Q: What does r2SCAN+U give for PtNiSr2O6 [No. 12]?
A: The theoretical Eg^SOC is 0.00 eV.

Task: estimate the r2SCAN+rVV10 with HSE06 band edges result for the tetragonal ZnP2(001)/tetragonal Zr3GeO8(001) heterojunction.
Answer: barrier height for holes going from ZnP2 to Zr3GeO8 3.30 eV and barrier height for electrons going from Zr3GeO8 to ZnP2 -0.29 eV

Task: estimate the r2SCAN + SOC result for electrons in SrWO4 [P4/nbm].
Answer: Seebeck coefficient α for a doping density of 1e+18/cm³ at 900 K -714 μV/K, Seebeck coefficient α for a doping density of 1e+19/cm³ at 900 K -516 μV/K, Seebeck coefficient α for a doping density of 1e+20/cm³ at 900 K -321 μV/K and Seebeck coefficient α for a doping density of 1e+21/cm³ at 900 K -155 μV/K

Q: What does r2SCAN+rVV10 with HSE06 band edges give for oxygen on the arsenic site in Sr2BaAs2 [No. 164] (in the growth limit that most favours this defect)?
A: The formation energy for EF in the middle of the band gap is 1.32 eV.